First-principles data

monoclinic LuMoO₄ in C2/c, #15, (11-1) facet, terminated by half a plane of O over Mo
functional: r²SCAN+U
sphere-integrated magnetic moment of the topmost molybdenum atoms: 0.41 μ_B

rhombohedral MgHgO₂ in R-3m, #166
functional: r2SCAN
phonon thermal conductivity κph in the direction where it is highest, from the Boltzmann equation with r2SCAN at 300 K: 28.94 W/(m K)

monoclinic HfFe₃Zn₉ in C2/m, #12
functional: r2SCAN
magnetic polarization J: 0.16 T
P(EF): -18 %

monoclinic SrAu₃Si₂ in C2/m, #12, (100) facet, thickness t = 21.9 Å
functional: r²SCAN+D3(BJ)-ATM+SOC
remark: doubtful: it includes the strain energy of another functional's geometry
surface formation energy: 1.06 J/m2